First-principles data

Formula; Space group; Functional; Volume of the conventional unit cell [Å³]; Number of atoms in the cell
UGeS; P4/nmm; DFT-HSE06; 123.4; 6